Calculated properties

compound; space group; case; method; remark; result
InAlSb2; P-4m2; Sb on In's site, in the growth that favours it most; r²SCAN+rVV10 with HSE06 band edges; further charges may be stable; "defect formation energy at the valence band maximum (q = +2) 0.53 eV; defect formation energy at the valence band maximum (q = +1) 0.79 eV; defect formation energy at the valence band maximum (q = 0) 1.43 eV"
orthorhombic KCuZrS3; Cmcm, no. 63; Mg_Cu defect, at the chemical potential limit most favorable to the defect; r²SCAN with HSE06 band edges; -; "defect formation energy at the valence band maximum (q = +1) -0.51 eV; defect formation energy at the valence band maximum (q = 0) 0.96 eV"
rhombohedral Pb2ZrTiO6; R3m, no. 160; Bi_Pb defect, 3a site (0, 0, 0.5), most favorable growth conditions for the defect; r²SCAN with HSE06 band edges; further charges may be stable; defect formation energy at the valence band maximum (q = +1) -1.86 eV
monoclinic CaGeSiO5; C2/c, no. 15; V_Si defect, at the chemical potential limit most favorable to the defect; r²SCAN with HSE06 band edges; further charges may be stable; "defect formation energy at the valence band maximum (q = +3) 1.69 eV; defect formation energy at the valence band maximum (q = +2) 2.12 eV; defect formation energy at the valence band maximum (q = +1) 3.84 eV; defect formation energy at the valence band maximum (q = 0) 6.17 eV; defect formation energy at the valence band maximum (q = -1) 8.50 eV"
hexagonal AgCuGa2O4; P-6m2, no. 187; N_O defect, at (0, 0, 0.18), Wyckoff 2g, synthesis conditions most conducive to this defect; r²SCAN with HSE06 band edges; further charges may be stable; defect formation energy at the valence band maximum (q = -1) 4.29 eV
tetragonal scheelite BiVO4; I41/a; Pb on Bi's site, in the growth that favours it most; r²SCAN with HSE06 band edges; -; "defect formation energy at the valence band maximum (q = +1) 0.22 eV; defect formation energy at the valence band maximum (q = 0) 1.27 eV; defect formation energy at the valence band maximum (q = -1) 2.06 eV"
monoclinic AlVO4; C2/m, no. 12; Cl_O defect, Wyckoff position 4i (0.14, 0, 0.01), at the chemical potential limit that most favours the defect; r²SCAN with HSE06 band edges; further charges may be stable; "defect formation energy at the valence band maximum (q = +1) -0.59 eV; defect formation energy at the valence band maximum (q = 0) 1.97 eV"
triclinic C20H10F2N2O2; P-1, no. 2; Cl_F defect, in equilibrium with the host's decomposition products; r²SCAN+rVV10 with HSE06 band edges; -; defect formation energy at the valence band maximum (q = 0) 0.25 eV
monoclinic Cu2CdSnTe3S; Cm, no. 8; Co_Sn defect, at the chemical potential limit most favorable to the defect; r²SCAN+rVV10 with HSE06 band edges; further charges may be stable; "defect formation energy at the valence band maximum (q = 0) 1.34 eV; defect formation energy at the valence band maximum (q = -1) 1.45 eV; defect formation energy at the valence band maximum (q = -2) 2.05 eV"
cubic NaPrTe2; Fd-3m, no. 227; N_Te defect, at the chemical potential limit most favorable to the defect; r²SCAN+rVV10 with HSE06 band edges; -; "defect formation energy at the valence band maximum (q = +1) 2.23 eV; defect formation energy at the valence band maximum (q = 0) 2.11 eV; defect formation energy at the valence band maximum (q = -1) 2.16 eV"
orthorhombic Y2TeSe2; Immm, no. 71; Se_i defect, at the chemical potential limit most favorable to the defect; r²SCAN+rVV10 with HSE06 band edges; further charges may be stable; "defect formation energy at the valence band maximum (q = +3) 0.27 eV; defect formation energy at the valence band maximum (q = +2) 0.46 eV; defect formation energy at the valence band maximum (q = -2) 4.54 eV"
rhombohedral CaY2ZrO6; R3, no. 146; Co_Zr defect, at the chemical potential limit most favorable to the defect; r²SCAN with HSE06 band edges; further charges may be stable; "defect formation energy at the valence band maximum (q = 0) 1.79 eV; defect formation energy at the valence band maximum (q = -1) 4.11 eV; defect formation energy at the valence band maximum (q = -2) 7.29 eV"